Computed values

r²SCAN gives V5CoIr4 in P4/mmm, #123 a ρλ figure of merit along the worst transport axis of 31.5 ×10⁻¹⁶ Ω m² and a spin polarization of the current of 3 %.